Calculated properties

crystal	space group	theory	result
orthorhombic LiB$_3$O$_5$	#19	r2SCAN meta-GGA	unit-cell volume (36 atoms) 265.3 Å³; volume per atom 7.370 Å³
trigonal Co$_2$PtSi$_6$	#164	DFT (PBEsol)	unit-cell volume (Z = 1) 122.1 Å³